First-principles data

r2SCAN+D3(BJ) run on WMoSe4 in Cm finished: unit cell volume = 246.2 Å³, number of formula units Z = 2
r2SCAN run on Ti2FeSb in P21/m finished: unit cell volume = 132.4 Å³, number of atoms in the cell = 8
PET-MAD-S 1.6 (machine-learned potential) run on Be2CuAlS4 in I-42m finished: unit cell volume (Z = 2) = 262.0 Å³
GFN1-xTB (tight binding) run on M-carbon (C) finished: cell volume = 93.06 Å³, number of atoms in the cell = 16, volume per atom = 5.816 Å³
PET-OMAD-S+D3(BJ) (machine-learned potential) run on InGaSe2 in R3m finished: cell volume (hexagonal axes) = 299.5 Å³, number of atoms in the cell = 12
PBEsol run on Ti2Ta2In in I4/mmm finished: cell volume = 177.5 Å³, number of formula units Z = 2
PBEsol run on UNi2Si2 in P4/nmm (remark: not the ground state) finished: volume of the unit cell (10 atoms) = 142.9 Å³
SOGGA run on CsNa2Sb in Fm-3m finished: volume of the conventional unit cell = 504.3 Å³, number of atoms in the cell = 16
r2SCAN+rVV10 run on K2SnCl4·H2O in Pnma finished: unit cell volume (40 atoms) = 877.6 Å³
PBE run on GeSn2N4 in P21/m finished: conventional cell volume = 218.8 Å³, number of atoms in the cell = 14
r2SCAN run on BaSrCaLaTe4 in P2/m finished: unit-cell volume = 292.7 Å³, number of formula units Z = 1
r2SCAN run on NiPt in R-3m finished: unit cell volume (hexagonal axes, Z = 3) = 80.34 Å³
MACE-MPA-0 (machine-learned potential) run on Cs2Li4UO6 in P-3m1 finished: unit cell volume (13 atoms) = 200.5 Å³
PBEsol run on Al3As2P in I-4m2 finished: unit cell volume = 264.8 Å³, number of formula units Z = 2
PBEsol run on Ba2Sr2Se3Te in Pmmm finished: cell volume = 275.5 Å³, number of formula units Z = 1
r2SCAN+U+rVV10 run on CaCuCl4 in P21/c finished: volume of the conventional unit cell = 287.9 Å³, number of atoms in the cell = 12